DFT results

Calculations on rhombohedral InSbTe3 [#160] with r2SCAN+rVV10 yield an energy of the next band above the CBM at the same k-point, relative to the CBM of 1.22 eV, a minimum energy spacing between the highest and second-highest valence bands near the band edge of 0.55 eV, a lowest hole effective mass in any crystal direction of 0.49 m_0, a m_h* along the heaviest direction of 0.91 m_0, a magnitude of the exchange splitting of the valence band edge of 0.00 eV and an energy separation between the highest and second-highest valence bands at the VBM k-point of 0.67 eV.
Calculations on cubic BaSnO3 [#221] with DFT-r2SCAN yield an energy of the next band above the CBM at the same k-point, relative to the CBM of 3.98 eV, a minimum energy spacing between the highest and second-highest valence bands near the band edge of 0.00 eV, a lowest hole effective mass in any crystal direction of 1.94 m_0, a m_h* along the heaviest direction of 1.94 m_0, a magnitude of the exchange splitting of the valence band edge of 0.00 eV and an energy separation between the highest and second-highest valence bands at the VBM k-point of 0.00 eV.